optPBE-vdW run on ordered Cd0.5Zn0.5Se (Pmn2_1, no. 31), (100)-oriented surface, t_film = 6.2 Å finished: E_vac − E_CBM = 4.31 eV
HSE06 run on Zn3Se2S (Cc, no. 9), (010)-oriented surface, top layer Zn2Se2, then Zn2SeS, from the bulk band edges finished: E_vac − E_CBM = 3.70 eV
HISS run on ordered In0.6Ga0.4As0.4Sb0.6 (I-4m2, no. 119), (100)-oriented surface, t_film = 8.7 Å finished: E_vac − E_CBM = 3.96 eV
r²SCAN+rVV10 run on Sr2YGaTe5 (Cmc21), (010) surface, ending in half a plane of Te over Te, from the bulk band edges finished: E_vac − E_CBM = 4.92 eV